compound, symmetry, case, observed, theory, remark, E_f [eV per atom]
K2UTiSe4, P2/m, -, -, r2SCAN+rVV10, -, -1.5
La5Si2Bi, I4/mcm, -, -, r²SCAN, -, -0.8
MnP-type PdGe, -, -, -, revPBE+D3, -, -0.5
Cu3Si, Pmmm, -, "Cu3Si (phase not stated): formation enthalpy = -13.6 kJ/mol, or -0.0352 eV/atom", r²SCAN, -, 0.0
Ta4AlGe, I422, -, -, r²SCAN, -, -0.3
In3Ga2AsBi4, Imm2, -, -, SCAN+rVV10, doubtful: it includes the strain energy of another functional's geometry, 0.0
Sc2Si, P6_3/mmc, -, -, PBEsol, -, -0.6
RbLiSeO3·2H2O, P1, -, -, r²SCAN, -, -1.3
Ba4CuZn3, Pmm2, -, -, r²SCAN, -, -0.1
Sr4CaHg, P4/mmm, -, -, PET-OMAD-S (machine-learned potential), -, -0.2
BaAu2, P6/mmm, -, -, r²SCAN, -, -0.8
MgSO, Imm2, -, -, PBEsol, -, -1.3
La8LuSc7O24, P-1, -, -, HSE06, -, -3.7
α-GeTe, R3m, -, "formation enthalpy = -33.5 kJ/mol, or -0.174 eV/atom", r2SCANh, -, 0.0
InSb3S6, P2_1/m, "isolated sheet, 1 monolayer", -, PET-OMAD-S+D3(BJ) (machine-learned potential), -, -0.3
BiPa2S6, P-62m, spin polarisation off, -, r2SCAN+rVV10, -, -1.4